{"compound": "PdPtH6", "space_group": "R-3", "method": "SG4", "volume of the unit cell (hexagonal axes) [Å³]": 188.4, "number of formula units Z": 3, "volume per atom [Å³]": 7.849}
{"compound": "MoN", "space_group": "P63mc", "method": "rVV10", "volume of the unit cell (Z = 2) [Å³]": 48.61, "volume per atom [Å³]": 12.15}
{"compound": "BaSrRu2O6", "space_group": "Imm2", "method": "PBEsol", "volume of the unit cell [Å³]": 246.7, "number of formula units Z": 2}
{"compound": "Sb2O2Se", "space_group": "I4/mmm", "method": "LDA", "volume of the unit cell [Å³]": 167.7, "number of formula units Z": 2}